formula	symmetry	case	functional	remark	result
antifluorite Mg2C	-	hydrogen at an interstitial site	HSE06	further charges may be stable	ε(+/-) − Ev 1.36 eV; Ec − ε(+/-) 0.04 eV
Au1 Cu1 Ga2 S4	I-4	-	r2SCAN	-	modulus of the sulfur nuclear quadrupole coupling e²Qq/h 10.4 MHz; highest ν_NQR(S) 5.90 MHz